DFT results

formula & space group & system & theory & remark & result \\
\hline
CoPdPt2O6 & Cmmm & - & HSE & - & ε∞ 7.22; refractive index (RI) 2.69; linear birefringence 0.177; below-gap reflectance 0.209; electronic polarizability αe 17.9 Å³ per formula unit \\
CaLaRh2In4 & No. 38 & - & r²SCAN & - & lightness (L*) 74; a* 4; CIE b* -1; C*ab 4 \\
Rb2NaCu2F7 & I4/mmm & - & HSE & - & max abs(m) in Cu atomic spheres 0.83 Bohr magnetons \\
ZnBe2Se3 & Cc & interstitial Be, in the growth that favours it most & r2SCAN with HSE06 band edges & further charges may be stable & formation energy (charge +2, Fermi level at VBM) -0.52 eV; formation energy (charge +1, Fermi level at VBM) 1.94 eV; formation energy (charge 0, Fermi level at VBM) 4.69 eV; formation energy (charge -1, Fermi level at VBM) 7.32 eV; formation energy (charge -2, Fermi level at VBM) 10.09 eV; formation energy (charge -3, Fermi level at VBM) 14.09 eV \\